First-principles data

With r2SCAN+rVV10, we obtain for Cs7TaAs4 (Pmn21) a Cs 5p electron count per atom (filled states) of 5.9, a cesium 5p band centre (filled states only, valence band top at zero) of -9.90 eV, a Ta 5d electron count per atom (filled states) of 3.8, an As 4s electron count per atom (filled states) of 1.7, an arsenic 4s band centre (filled states only, valence band top at zero) of -9.31 eV and an As 4p electron count per atom (filled states) of 4.5.

With r2SCAN+U, we obtain for C1 Fe1 Na2 O7 P1 (P2₁/m, No. 11) a Fe 3d electron count per atom (filled states) of 5.6, an iron 3d band centre (filled states only, valence band top at zero) of -5.98 eV, a C 2p electron count per atom (filled states) of 1.4, a carbon 2p band centre (filled states only, valence band top at zero) of -5.74 eV, a P 3p electron count per atom (filled states) of 1.0 and a phosphorus 3p band centre (filled states only, valence band top at zero) of -5.50 eV.

Calculations on Cl5 H11 N3 V1 (Pnma, No. 62) with r2SCAN+U+rVV10 yield a V 3d electron count per atom (filled states) of 3.2, a vanadium 3d band centre (filled states only, valence band top at zero) of -1.61 eV, a N 2p electron count per atom (filled states) of 4.2, a nitrogen 2p band centre (filled states only, valence band top at zero) of -7.63 eV, a H 1s electron count per atom (filled states) of 0.5 and a hydrogen 1s band centre (filled states only, valence band top at zero) of -7.96 eV.

Calculations on ZnSbF6 (R-3) with r²SCAN yield a Zn 3d electron count per atom (filled states) of 9.9, a Zn 3d-band center vs. E_F (occupied states) of -5.99 eV, a Sb 5s electron count per atom (filled states) of 1.3, a Sb 5s-band center vs. E_F (occupied states) of -7.33 eV, a Sb 5p electron count per atom (filled states) of 0.9 and a Sb 5p-band center vs. E_F (occupied states) of -7.65 eV.

With r²SCAN, we obtain for Ba1 In1 Sn1 (Imm2, No. 44) a Ba 5p electron count per atom (filled states) of 6.0, a Ba 5p-band center vs. E_F (occupied states) of -14.23 eV, an In 5s electron count per atom (filled states) of 1.3, an In 5s-band center vs. E_F (occupied states) of -5.94 eV, an In 5p electron count per atom (filled states) of 2.3 and an In 5p-band center vs. E_F (occupied states) of -2.96 eV.

Calculations on Br9 Cs3 Pu2 Sr1 (P3̄m1, No. 164) with r2SCAN+U yield a Br 4p electron count per atom (filled states) of 5.5 and a bromine 4p band centre (filled states only, valence band top at zero) of -5.17 eV.

Calculations on Sc4CuZn2Ga (R-3m) with r²SCAN yield a Ga 4s electron count per atom (filled states) of 1.3, a Ga 4s-band center vs. E_F (occupied states) of -6.61 eV, a Ga 4p electron count per atom (filled states) of 3.0 and a Ga 4p-band center vs. E_F (occupied states) of -2.32 eV.

Calculations on As3 Cu1 O1 Sm2 (Pnma, No. 62) with r²SCAN yield a Sm 5d electron count per atom (filled states) of 1.8, a Sm 5d-band center vs. E_F (occupied states) of -3.61 eV, a Cu 3d electron count per atom (filled states) of 9.7, a Cu 3d-band center vs. E_F (occupied states) of -3.06 eV, an As 4s electron count per atom (filled states) of 1.6 and an As 4s-band center vs. E_F (occupied states) of -11.12 eV.

With r²SCAN, we obtain for K2 O4 Tl1 V1 (Pmmn, No. 59) a K 3p electron count per atom (filled states) of 6.0, a potassium 3p band centre (filled states only, valence band top at zero) of -11.96 eV, a Tl 6s electron count per atom (filled states) of 1.7, a thallium 6s band centre (filled states only, valence band top at zero) of -3.01 eV, a Tl 6p electron count per atom (filled states) of 0.7 and a thallium 6p band centre (filled states only, valence band top at zero) of -2.10 eV.

With r²SCAN, we obtain for In4 Ir1 La2 Pt1 (Amm2, No. 38) a La 5d electron count per atom (filled states) of 2.1, a La 5d-band center vs. E_F (occupied states) of -2.69 eV, a La 4f electron count per atom (filled states) of 0.2, a La 4f-band center vs. E_F (occupied states) of -1.85 eV, an Ir 5d electron count per atom (filled states) of 8.1 and an Ir 5d-band center vs. E_F (occupied states) of -2.44 eV.

Calculations on C₁₀H₁₄N₂O₃ (P1̄, No. 2) with r2SCAN+rVV10 yield a C 2p electron count per atom (filled states) of 2.8, a carbon 2p band centre (filled states only, valence band top at zero) of -5.07 eV, a H 1s electron count per atom (filled states) of 0.6, a hydrogen 1s band centre (filled states only, valence band top at zero) of -5.55 eV, an O 2p electron count per atom (filled states) of 4.5 and an oxygen 2p band centre (filled states only, valence band top at zero) of -3.46 eV.

Calculations on Ni5AsSe2 (I4/mmm) with r2SCAN+rVV10 yield a Ni 3d electron count per atom (filled states) of 8.8, a Ni 3d-band center vs. E_F (occupied states) of -2.29 eV, an As 4s electron count per atom (filled states) of 1.7, an As 4s-band center vs. E_F (occupied states) of -13.07 eV, an As 4p electron count per atom (filled states) of 3.8 and an As 4p-band center vs. E_F (occupied states) of -6.02 eV.